Computed values

According to r2SCAN, Co6Ni8Pt (R-3, no. 148) has a mean Bader basin volume (Co) of 10.5 Å³, a mean Bader basin volume (Ni) of 10.7 Å³ and a mean Bader basin volume (Pt) of 16.3 Å³. According to r2SCAN, Bi2FeZr5 (Pbam, no. 55) has a plasma frequency of 1.95 eV, a rms Fermi velocity of 2.41 ×10⁵ m/s, a resistivity times mean free path of 33.8 ×10⁻¹⁶ Ω m², a lowest plasma frequency of 1.85 eV, a highest plasma frequency of 2.08 eV and a resistivity times mean free path along best axis of 30.8 ×10⁻¹⁶ Ω m². At the rVV10 level, HfPtS4 (P-3m1, no. 164) (+2% biaxial strain in the (0001) plane) shows a volume of 21.5 Å³/atom. According to r2SCAN, orthorhombic AsZn has an electron Frohlich coupling of 0.197, an electron polaron binding of 4.1 meV, an electron polaron mass of 0.19 m_e, a hole Frohlich coupling of 0.252, a hole polaron binding of 5.2 meV and a hole polaron mass of 0.29 m_e.